Simulation summary

* Ag5Cu2 (C2/m): r2SCAN ⟨d⟩ from the Cu site to its 12 NNs 2.788 Å